Computed values

ordered Hf0.5Zr0.5O2 (Pc), La–La defect pair (La_{Hf}–La_{Hf}), chemically ordered alloy; r2SCAN meta-GGA (remark: La_Hf–La_Hf(-2) can rearrange into a lower defect; La_Hf–La_Hf can rearrange into a lower defect); binding energy Eb (isolated defects minus complex) for La_{Hf}[-1] + La_{Hf}[-1] → (La_{Hf}–La_{Hf})[-2] -0.27 eV
beta-Si3N4 (P63/m), Ti on Si's site next to interstitial H; HSE06 hybrid DFT (remark: some electrons of Ti_Si–H_i(-3) may be the host's own); binding energy Eb (isolated defects minus complex) for Fermi energy at the conduction band edge -0.28 eV
quartz (SiO2) (P3221), F–C defect pair (F_{O}–C_{O}); HSE06 hybrid DFT (remark: C_O–F_O(-1) has rearranged away from the named sites); binding energy Eb (isolated defects minus complex) for C_{O}[0] + F_{O}[-1] → (C_{O}–F_{O})[-1] 5.04 eV
zinc-blende Si0.5Ge0.5, vacancy–P defect pair (V_{Si}–P_{Si}), chemically ordered alloy; HSE06 hybrid DFT (remark: P_Si–v_Si(-1) can rearrange into a lower defect; P_Si–v_Si can rearrange into a lower defect; P_Si(+1) can rearrange into a lower defect); binding energy Eb (isolated defects minus complex) for P_{Si}[+1] + V_{Si}[-2] → (P_{Si}–V_{Si})[-1] 0.78 eV
HfO2 (Pca21), Zr–Mg defect pair (Zr_{Hf}–Mg_{Hf}); r2SCAN meta-GGA (remark: the host may rearrange around Mg_Hf–Zr_Hf(+1); the host may rearrange around Mg_Hf(+1)); binding energy Eb (isolated defects minus complex) for Mg_{Hf}[+1] + Zr_{Hf}[0] → (Mg_{Hf}–Zr_{Hf})[+1] 0.45 eV
wurtzite GaN (P63mc), As on N's site next to O on N's site; HSE06 hybrid DFT; binding energy Eb (isolated defects minus complex) for Fermi energy at the valence band edge -0.26 eV; binding energy Eb (isolated defects minus complex) for Fermi energy at mid-gap 0.08 eV; binding energy Eb (isolated defects minus complex) for Fermi energy at the conduction band edge 0.08 eV; binding energy Eb (isolated defects minus complex) for neutral pair from neutral constituents 0.08 eV
ZnO, Na–N defect pair (Na_{Zn}–N_{O}); PBE0 (remark: the host may rearrange around N_O(+3); a level of Na_Zn may be missing); binding energy Eb (isolated defects minus complex) for N_{O}[+3] + Na_{Zn}[-1] → (N_{O}–Na_{Zn})[+2] 1.94 eV
alpha-Al2O3 (R-3c), N–F defect pair (N_{O}–F_{O}); HSE06 hybrid DFT (remark: F_O–N_O(+4) may not be converged; the host may rearrange around F_O–N_O(+4); N_O(+4) may not be converged); binding energy Eb (isolated defects minus complex) for Fermi energy at the valence band edge -1.16 eV
AlN, Hf–Ca defect pair (Hf_{Al}–Ca_{Al}); r2SCAN meta-GGA; binding energy Eb (isolated defects minus complex) for Ca_{Al}[+1] + Hf_{Al}[+1] → (Ca_{Al}–Hf_{Al})[+2] -0.12 eV; binding energy Eb (isolated defects minus complex) for Ca_{Al}[0] + Hf_{Al}[+1] → (Ca_{Al}–Hf_{Al})[+1] 0.22 eV; binding energy Eb (isolated defects minus complex) for Ca_{Al}[-1] + Hf_{Al}[+1] → (Ca_{Al}–Hf_{Al})[0] 0.61 eV; binding energy Eb (isolated defects minus complex) for Ca_{Al}[-1] + Hf_{Al}[0] → (Ca_{Al}–Hf_{Al})[-1] 0.21 eV
m-ZrO2, vacancy–Cl defect pair (V_{Zr}–Cl_{O}); r2SCAN meta-GGA (remark: Cl_O–v_Zr can rearrange into a lower defect; v_Zr can rearrange into a lower defect); binding energy Eb (isolated defects minus complex) for Cl_{O}[+1] + V_{Zr}[-4] → (Cl_{O}–V_{Zr})[-3] 3.15 eV
rutile SnO2 (P42/mnm), Zn–Sb defect pair (Zn_{Sn}–Sb_{Sn}); r2SCAN meta-GGA; binding energy Eb (isolated defects minus complex) for Sb_{Sn}[+1] + Zn_{Sn}[-1] → (Sb_{Sn}–Zn_{Sn})[0] 0.59 eV; binding energy Eb (isolated defects minus complex) for Sb_{Sn}[+1] + Zn_{Sn}[-2] → (Sb_{Sn}–Zn_{Sn})[-1] 1.01 eV
InGaZnO4 (P2/m), vacancy–Al defect pair (V_{Zn}–Al_{Zn}), chemically ordered alloy; HSE06 hybrid DFT (remark: the host may rearrange around Al_Zn–v_Zn(+2); a lower state of Al_Zn–v_Zn(+2) may be missing; the host may rearrange around v_Zn(+1); a lower state of v_Zn(+1) may be missing); binding energy Eb (isolated defects minus complex) for Al_{Zn}[+1] + V_{Zn}[+1] → (Al_{Zn}–V_{Zn})[+2] 0.14 eV